[r2SCAN] monoclinic Mg₂[B₂O₄(OH)](OH) (space group No. 14): pressure coefficient of the band gap dE_g/dP = 69.8 meV/GPa, computed band gap volume deformation potential = -7.23 eV, computed hydrostatic deformation potential of the lowest direct gap (dE/d ln V) = -7.18 eV, K = 103 GPa
[r2SCAN] ErSc3In2N6 (space group P3m1): maximum local spin moment = 2.931 μ_B
[r2SCAN+rVV10] monoclinic Sr₂CeThAs₄ (space group No. 10): electron effective mass m* = 38.00 m0
[r2SCAN] TaAs2 (space group C2/m), (20-1) surface, ending in As over As and Ta: outward shift δz of outer As atoms with respect to mid-slab = 0.01 Å
[r2SCAN+rVV10 shifted to the HSE06 gap] orthorhombic Sr₂ScAlTe₅ (space group No. 36): n_∞ = 2.72, electronic part of the relative permittivity (ε_el) = 7.38, real part of the complex refractive index at 589 nm = 3.15, birefringence in the long-wavelength limit = 0.062, optical birefringence at 589 nm = 0.272, direct-transition absorption onset at α = 1 × 10⁴ cm⁻¹ = 2.01 eV
[r2SCAN+rVV10] non-crystalline Si₀.₄₂Al₀.₂₃Mg₀.₂₃Sr₀.₁₂OxNy (N/(N+O) = 0.44) (remark: a learned potential made the glass; this method failed its lab check; its conductivities tend to be low): κ_AF at 100 K = 0.440 W/m-K, κ_AF at 150 K = 0.661 W/m-K, κ_AF at 200 K = 0.820 W/m-K, κ_AF at 250 K = 0.934 W/m-K, κ_AF at 400 K = 1.12 W/m-K, κ_AF at 500 K = 1.19 W/m-K
[r2SCAN] tetragonal LaGaGe₂ (space group No. 123): mean atoms-in-molecules (AIM) basin volume for La = 20.9 Å3, mean atoms-in-molecules (AIM) basin volume for Ga = 20.3 Å3, mean atoms-in-molecules (AIM) basin volume for Ge = 23.3 Å3
[r2SCAN+rVV10] C10H12AgN3O6 (space group P-1): Ag-site V_zz = -22.5 ×10²¹ V/m², η_Q(Ag) = 0.29
[r2SCAN] tetragonal Sr₂NiRh₃Sn₄ (space group No. 115): real part ε_1 of the complex permittivity for 633 nm light = -6.8, ε_2 at 633 nm = 12
[PBEsol+DMFT] paramelaconite (Cu₄O₃), (110)-plane biaxial strain: -2.4%, cell clamped out of plane: largest persistent d-electron local moment in the paramagnet = 0.822 μ_B, maximum instantaneous local moment of a d shell = 0.937 μ_B
[r2SCAN] trigonal ordered AlP₀.₂₅As₀.₇₅ (space group No. 156), arsenic-site silicon (site 2 of 3), 1/12 substitution (remark: doubtful: the moment doesn't fit the electron count, so bands are partly filled on this k-mesh): M_tot per cell = 0.556 μ_B, maximum local spin moment = 0.130 μ_B
[r2SCAN+rVV10] tetragonal BaYSe₂F (space group No. 123): average vibrational frequency of the barium atoms = 61 cm-1, average vibrational frequency of the yttrium atoms = 175 cm-1, average vibrational frequency of the selenium atoms = 118 cm-1, average vibrational frequency of the fluorine atoms = 233 cm-1
[DD-RSH-CAM] layered antiperovskite Li7O2Br3 (space group I4/mmm): computed VBM–CBM gap = 7.67 eV
[r2SCAN+D3(BJ)] trigonal Pt₃ZrTeSe₇ (space group No. 156), selenium-site phosphorus (site 7 of 7), 1/21 substitution (remark: doubtful: the average over energy may be far from the value at the Fermi level itself, and can even change the other way): electronic density of states near the Fermi level (within about 0.4 eV) = 0.168 states/eV per atom
[r2SCAN] rhombohedral Y₂Rh₃Ir (space group No. 166): mean atoms-in-molecules (AIM) basin volume for Y = 14.4 Å3, mean atoms-in-molecules (AIM) basin volume for Rh = 18.6 Å3, mean atoms-in-molecules (AIM) basin volume for Ir = 21.2 Å3
[r2SCAN] trigonal ordered Hf₀.₂₅Ti₀.₇₅Mn₂ (space group No. 156) (remark: metallic, and in good metals electrons carry most of the heat): B/G = 0.95, compressional wave velocity = 5.40 km/s, transverse sound velocity = 3.57 km/s, average speed of sound = 3.91 km/s, Debye temperature T_D = 476 K, theoretical minimum κ_L = 1.2 W/m-K